Calculations on orthorhombic Ge1 Hg1 S1 [#59] with r2SCAN+rVV10 yield a bulk modulus of 26 GPa.
With MACE-MPA-0 (machine-learned potential), we obtain for WAs [P4/nmm] a bulk modulus of 223 GPa.